Simulation summary

formula & symmetry & theory & result \\
\hline
Ti2Fe3Sn & P63/mmc, #194 & r²SCAN & second-order elastic constant C11 249 GPa; second-order elastic constant C12 76.6 GPa; second-order elastic constant C13 65.1 GPa; second-order elastic constant C33 209 GPa; second-order elastic constant C44 43.1 GPa \\
Ba3SrPa2O9 & C2 & r2SCAN shifted to the HSE06 gap with spin–orbit coupling & n at 589 nm along the indicatrix axis 25° from the crystallographic c axis 1.94; n (λ = 589 nm, E at 25° to a) 1.95; index of refraction for b-polarized light (589 nm) 1.96 \\